Calculated properties

Task: estimate the r²SCAN result for triclinic NiZrWN4 (P-1, No. 2).
Answer: density 7.64 g/cm³

Task: estimate the r2SCAN+rVV10 result for triclinic C20H44Li2N4 (P-1, No. 2).
Answer: shear modulus 4.9 GPa, Young's modulus 12.8 GPa, Poisson ratio 0.31, density 1.11 g/cm³, hydrostatic bulk modulus 11.3 GPa and universal anisotropy index 1.9

Task: estimate the HISS result for orthorhombic Be4ZrTi (Immm, No. 71) (ε_biax = +1% in the (001) plane).
Answer: volume 13 Å³/atom

Q: What does r²SCAN give for Cr2RhIr (Cmmm)?
A: The mean Bader charge (Cr) is 0.88 e, the mean Bader charge (Rh) is -0.71 e and the mean Bader charge (Ir) is -1.05 e.